{"compound": "CaInGa", "space_group": "P63mc, No. 186", "method": "DFT (r2SCAN)", "Re(ε) at 633 nm": 15, "Im(ε) at 633 nm": 64}
{"compound": "La12InSi6", "space_group": "Im-3, No. 204", "method": "DFT (r2SCAN)", "Re(ε) at 633 nm": -1.5, "Im(ε) at 633 nm": 22}
{"compound": "Ba2Zn6Ga3", "space_group": "P-62m, No. 189", "method": "DFT (r2SCAN)", "Re(ε) at 633 nm": -4.1, "Im(ε) at 633 nm": 24}
{"compound": "NbRu3Ga2", "space_group": "P4/mmm, No. 123", "method": "DFT (r2SCAN)", "Re(ε) at 633 nm": 16, "Im(ε) at 633 nm": 25}
{"compound": "Ag2In8Ga", "space_group": "C2/m, No. 12", "method": "DFT (r2SCAN)", "Re(ε) at 633 nm": -34, "Im(ε) at 633 nm": 18}
{"compound": "MgPt2B", "space_group": "P6222", "method": "DFT (r2SCAN)", "Re(ε) at 633 nm": -4.3, "Im(ε) at 633 nm": 14}
{"compound": "Sc4CuGaO", "space_group": "Cmcm, No. 63", "method": "DFT (r2SCAN)", "Re(ε) at 633 nm": 0.45, "Im(ε) at 633 nm": 21}
{"compound": "SrPd4Te2", "space_group": "P42/mnm, No. 136", "method": "DFT (r2SCAN)", "Re(ε) at 633 nm": 1.9, "Im(ε) at 633 nm": 17}
{"compound": "Cu5ZnGa2", "space_group": "I4/mmm, No. 139", "method": "DFT (r2SCAN)", "Re(ε) at 633 nm": -16, "Im(ε) at 633 nm": 17}
{"compound": "Rh5Si2B", "space_group": "Pbam", "method": "DFT (r2SCAN)", "Re(ε) at 633 nm": -4.7, "Im(ε) at 633 nm": 20}
{"compound": "NiPdZn2", "space_group": "P4/mmm, No. 123", "method": "DFT (r2SCAN)", "Re(ε) at 633 nm": -6.8, "Im(ε) at 633 nm": 15}
{"compound": "TbAuGe", "space_group": "P63mc", "method": "DFT (r2SCAN)", "Re(ε) at 633 nm": 20, "Im(ε) at 633 nm": 42}
{"compound": "ScIr3", "space_group": "I4/mmm, No. 139", "method": "DFT (r2SCAN)", "Re(ε) at 633 nm": -6.2, "Im(ε) at 633 nm": 30}
{"compound": "La3Pt2Sn7", "space_group": "Cmmm, No. 65", "method": "DFT (r2SCAN)", "Re(ε) at 633 nm": -2.6, "Im(ε) at 633 nm": 22}
{"compound": "CaCu4As3", "space_group": "P4/mmm, No. 123", "method": "DFT (r2SCAN)", "Re(ε) at 633 nm": 4.8, "Im(ε) at 633 nm": 11}
{"compound": "YPd6Si4", "space_group": "P-6m2", "method": "DFT (r2SCAN)", "Re(ε) at 633 nm": 0.11, "Im(ε) at 633 nm": 14}
{"compound": "SmZnTl", "space_group": "P63/mmc, No. 194", "method": "DFT (r2SCAN)", "Re(ε) at 633 nm": -0.83, "Im(ε) at 633 nm": 16}
{"compound": "CaAg8", "space_group": "I4/mmm, No. 139", "method": "DFT (r2SCAN)", "Re(ε) at 633 nm": -16, "Im(ε) at 633 nm": 6.1}
{"compound": "TiPd4Al", "space_group": "C2/m, No. 12", "method": "DFT (r2SCAN)", "Re(ε) at 633 nm": 2.7, "Im(ε) at 633 nm": 20}
{"compound": "ScRhCuIn", "space_group": "F-43m, No. 216", "method": "DFT (r2SCAN)", "Re(ε) at 633 nm": -1.5, "Im(ε) at 633 nm": 10}
{"compound": "In3GaSn", "space_group": "P21/m", "method": "DFT (r2SCAN)", "Re(ε) at 633 nm": -42, "Im(ε) at 633 nm": 25}
{"compound": "BaSr4Zn", "space_group": "P4/mmm, No. 123", "method": "DFT (r2SCAN)", "Re(ε) at 633 nm": -8.4, "Im(ε) at 633 nm": 8.4}
{"compound": "BaSr2Au2", "space_group": "P4/mbm, No. 127", "method": "DFT (r2SCAN)", "Re(ε) at 633 nm": -7.4, "Im(ε) at 633 nm": 9.3}
{"compound": "TaAuZn", "space_group": "P4/nmm", "method": "DFT (r2SCAN)", "Re(ε) at 633 nm": -11, "Im(ε) at 633 nm": 24}
{"compound": "Y3In2Al", "space_group": "Cmmm, No. 65", "method": "DFT (r2SCAN)", "Re(ε) at 633 nm": -3.8, "Im(ε) at 633 nm": 27}
{"compound": "ordered Sr0.5Ca0.5Zn", "space_group": "Pmc21, No. 26", "method": "DFT (r2SCAN)", "Re(ε) at 633 nm": -9.4, "Im(ε) at 633 nm": 7.4}
{"compound": "HfTaGa", "space_group": "Ima2, No. 46", "method": "DFT (r2SCAN)", "Re(ε) at 633 nm": 3.9, "Im(ε) at 633 nm": 19}
{"compound": "Ba4La3YTe8", "space_group": "R-3m, No. 166", "method": "r2SCAN+rVV10", "Re(ε) at 633 nm": 2.4, "Im(ε) at 633 nm": 1.5}
{"compound": "Y3O2N", "space_group": "Pnma, No. 62", "method": "DFT (r2SCAN)", "Re(ε) at 633 nm": -7.7, "Im(ε) at 633 nm": 1.3}
{"compound": "Hf4CN2", "space_group": "C2/m, No. 12", "method": "DFT (r2SCAN)", "Re(ε) at 633 nm": 2.5, "Im(ε) at 633 nm": 15}
{"compound": "YCuSn", "space_group": "P63mc, No. 186", "method": "DFT (r2SCAN)", "Re(ε) at 633 nm": 11, "Im(ε) at 633 nm": 39}
{"compound": "YGeSi", "space_group": "Cmcm, No. 63", "method": "DFT (r2SCAN)", "Re(ε) at 633 nm": -2.9, "Im(ε) at 633 nm": 15}